First-principles data

| compound | space group | theory | result |
|---|---|---|---|
| rhombohedral GaCuPdLa | #160 | r²SCAN | mean Bader charge (La) 1.50 e; mean Bader charge (Pd) -1.00 e; mean Bader charge (Cu) -0.43 e; mean Bader charge (Ga) -0.07 e |
| rhombohedral TiAg₂I₆O₁₈ | #148 | r²SCAN | mean Bader charge (Ag) 0.79 e; mean Bader charge (Ti) 2.39 e; mean Bader charge (I) 2.70 e; mean Bader charge (O) -1.12 e |